Calculated properties

r2SCAN+rVV10 run on tetragonal Ba2Sb (space group I4/mmm, No. 139) finished: reflectance at a wavelength of 450 nm = 36 %, reflectance at a wavelength of 550 nm = 36 %, reflectance at a wavelength of 633 nm = 33 %, reflectance at a wavelength of 650 nm = 32 %